Computed values

When a neutral Al vacancy in Heusler ScPd2Al [Fm-3m] (Al-rich) is calculated with DFT-r2SCAN, the formation energy of the unrelaxed defect is 2.75 eV.
We ran r²SCAN+rVV10 on Ba<sub>2</sub>SnTe<sub>2</sub>S<sub>2</sub> [P2<sub>1</sub>/m] (600 K) and found that its lattice thermal conductivity along the a axis within a single 100 nm grain is 0.34 W m-1 K-1, its b-axis κ<sub>ph</sub> within one 100 nm crystallite is 0.39 W m-1 K-1 and its lattice thermal conductivity κ<sub>L</sub> of an individual 100 nm crystallite along the c axis is 0.40 W m-1 K-1.
We ran DFT-r2SCAN on TbPtGa [Pnma] and found that its second-order elastic constant C<sub>11</sub> is 152 GPa, its second-order elastic constant C<sub>12</sub> is 87.7 GPa, its second-order elastic constant C<sub>13</sub> is 92.4 GPa, its second-order elastic constant C<sub>22</sub> is 201 GPa, its second-order elastic constant C<sub>23</sub> is 112 GPa and its second-order elastic constant C<sub>33</sub> is 184 GPa.
When Bi<sub>2</sub>Cu<sub>2</sub>ScO<sub>4</sub>S<sub>2</sub> [I4/mmm] is calculated with r²SCAN+rVV10, the Bi-6s N(E<sub>F</sub>) per eV per Bi atom is 0.027, the Bi-6p N(E<sub>F</sub>) per eV per Bi atom is 0.018, the Cu-3d N(E<sub>F</sub>) per eV per Cu atom is 0.48, the Sc-3d N(E<sub>F</sub>) per eV per Sc atom is 0.007, the O-2p N(E<sub>F</sub>) per eV per O atom is 0.025 and the S-3p N(E<sub>F</sub>) per eV per S atom is 0.62.
We ran DFT-r2SCAN on ZnAlON [Pca2<sub>1</sub>] (600 K) and found that its median heat-carrier speed in the most thermally conductive direction is 2.7 km s⁻¹ and its median lifetime of heat-carrying phonons along the direction of highest thermal conductivity is 3.8 ps.
When Cs<sub>4</sub>Ca<sub>3</sub>I<sub>10</sub> [I4/mmm] is calculated with r²SCAN+U ΔSCF, scaled to measurement, the estimated position of the lowest-energy 4f–5d absorption of trivalent cerium is 3.07 eV.
When electrons in V2MoO8 [C2/m] is calculated with r²SCAN+SOC (remark: The undoped crystal's own electrons and holes change the coefficient by 10 μV/K or more up to 10¹⁹ per cm³ at 300 K, up to 10¹⁹ at 600 K and up to 10²⁰ at 900 K, and the second set's often at heavier doping and lower temperature too. Those values hang on the gap, and on giving electrons and holes the same relaxation time. r2SCAN usually makes a gap too narrow), the (PF/τ)_max (300 K) is 5.5 ×10¹⁰ W/(m K² s), the (PF/τ)_max (600 K) is 7.9 ×10¹⁰ W/(m K² s) and the (PF/τ)_max (900 K) is 9.1 ×10¹⁰ W/(m K² s).
When ScCo2RhB [P4/mmm] is calculated with DFT-r2SCAN, the volume is 12.3 A^3/atom.
We ran DFT-PBEsol on VSbO5 [C2/c] and found that its formation energy from the elements is -1.85 eV/atom.
We ran PBEsol+DMFT on a substitutional Cd impurity at the Cu site in Rb<sub>2</sub>Cu<sub>2</sub>TiS<sub>4</sub> [P4<sub>2</sub>/mcm] (1/8 substitution) and found that its max. long-lived d moment (PM state) is 0.553 μ_B and its maximum equal-time d-shell moment is 1.517 μ_B.
We ran r²SCAN with HSE06 band edges on a Ba antisite on the Zr site in cubic perovskite BaZrO<sub>3</sub> (remark: further charges may be stable) and found that its number of unpaired spins in charge state +3 is 1, its number of unpaired spins in charge state 0 is 0.00 and its number of unpaired spins in charge state -2 is 0.00.
When P63/mcm Hf5Al3N(10-10) on Cmce P(010) is calculated with r²SCAN+rVV10, the shortest film–substrate distance is 2.32 Å and the interface dipole potential step ΔV is 0.159 eV.
We ran DFT-r2SCAN on GdB<sub>2</sub> [P6/mmm] and found that its ρ is 7.96 g/cm³, its decomposition energy ΔE<sub>d</sub> (compound minus competing phases) is 64 meV atom⁻¹, its cohesive energy per atom is 5.99 eV/atom and its N(E<sub>F</sub>) is 0.42 per eV per atom. Experiment gives GdB2 (P6/mmm) a density of 7.92 g/cm³ (hexagonal, theoretical density).
We ran DFT-r2SCAN on LaRh<sub>2</sub>In [P6<sub>3</sub>/mmc] and found that its formation energy from the elements is -0.65 eV/atom.
When HgGe<sub>2</sub>Br<sub>4</sub> [Cm] is calculated with r²SCAN+rVV10, the effective mass m<sub>n</sub>* for electrons 18° away from the a axis is 0.38 m0, the effective electron mass in the b direction is 0.65 m0 and the effective electron mass at 18° to the ab-plane normal is 1.7 m0.
We ran DFT-r2SCAN on a neutral Zn monovacancy (site 2 of 6) in CdZn<sub>3</sub>O<sub>4</sub> [Pm] (32 atoms/cell) and found that its average outward displacement of the defect's nearest neighbors is 0.220 Å and its maximum host-atom displacement is 0.262 Å.